Calculations on SnTe (P4$_2$/mmc, no. 131) with PBEsol yield a density of states within about 0.2 eV of the Fermi energy of 0.616 states/eV per atom, an orientationally averaged unscreened plasma frequency of 5.080 eV, a ħω_p,ab of 4.117 eV, an ω$_p$ ∥ c of 6.596 eV, a direction-averaged ρλ of 15.06 10⁻¹⁶ Ω m² and a ρλ figure of merit for basal-plane transport of 21.67 10⁻¹⁶ Ω m². Calculations on the BaNi$_3$P$_2$ (100) surface (C2/m, no. 12) (19.8 Å film) with PBEsol yield a density of states within about 0.2 eV of the Fermi energy of 0.700 states/eV per atom. Calculations on a thin (100)-oriented layer of Ag$_5$Al$_3$ (about 9 Å thick ({103} on the underlying tetragonal axes)) with HSE12 yield a density of states within about 0.2 eV of the Fermi energy of 0.262 states/eV per atom. Calculations on CoNiGeSi (Pm) (+1% biaxial strain in the (001) plane) with LAK yield a density of states within about 0.2 eV of the Fermi energy of 0.286 states/eV per atom. With r2SCAN+rVV10, we obtain for NbPtSTe3 (P3m1) a density of states within about 0.2 eV of the Fermi energy of 0.701 states/eV per atom. With MS-PBEl, we obtain for Ag$_4$CoCu$_5$ (P3m1, no. 156) a density of states within about 0.2 eV of the Fermi energy of 0.380 states/eV per atom, a spin polarization around the Fermi energy of -20.01 % and a highest spin magnetic moment among all atomic sites of 1.942 μ_B. With PBEsol, we obtain for Ag2ZnCd (I-4m2) (on the lattice of Ag2ZnIn) a density of states within about 0.2 eV of the Fermi energy of 0.288 states/eV per atom, an average Fermi velocity of 12.69 10⁵ m/s, an orientationally averaged unscreened plasma frequency of 8.845 eV, a ħω_p,ab of 9.039 eV, an ω$_p$ ∥ c of 8.444 eV and a direction-averaged ρλ of 8.652 10⁻¹⁶ Ω m². Calculations on Cl$_5$CrTi (Immm, no. 71) with r2SCAN+rVV10 yield a density of states within about 0.2 eV of the Fermi energy of 0.438 states/eV per atom, a spin polarization around the Fermi energy of 100 % and a highest spin magnetic moment among all atomic sites of 3.645 μ_B. Calculations on L12 CrPt3 (Pm-3m) with LDA yield a density of states within about 0.2 eV of the Fermi energy of 1.140 states/eV per atom, a spin polarization around the Fermi energy of 60.00 % and a highest spin magnetic moment among all atomic sites of 2.459 μ_B. In experiments on CrPt3 (Pm-3m), the ordered moment is 2.22 μB (for Cr, 300 K, ordered alloy). With LDA, we obtain for B2 RhAl (Pm-3m) a density of states within about 0.2 eV of the Fermi energy of 0.308 states/eV per atom and an average Fermi velocity of 5.265 10⁵ m/s. With r²SCAN, we obtain for ZrTi2Al2 (P4/mbm) a density of states within about 0.2 eV of the Fermi energy of 1.000 states/eV per atom. Calculations on Cu$_7$Si (Fm-3m, no. 225) with HSE06 (remark: doubtful: the k-mesh, or the interpolation on it, may be too coarse) yield a density of states within about 0.2 eV of the Fermi energy of 0.224 states/eV per atom. Calculations on Ca$_2$CdIn$_6$ (P-3m1, no. 164) with HSE06 yield a density of states within about 0.2 eV of the Fermi energy of 0.334 states/eV per atom. With r²SCAN, we obtain for Sc3Rh2In3 (P-62m) a density of states within about 0.2 eV of the Fermi energy of 0.623 states/eV per atom. Calculations on Ba2ScHfO6 (Fm-3m) with LDA yield a density of states within about 0.2 eV of the Fermi energy of 0.719 states/eV per atom. With WC, we obtain for Cu (Fm-3m) a density of states within about 0.2 eV of the Fermi energy of 0.299 states/eV per atom and an average Fermi velocity of 10.88 10⁵ m/s.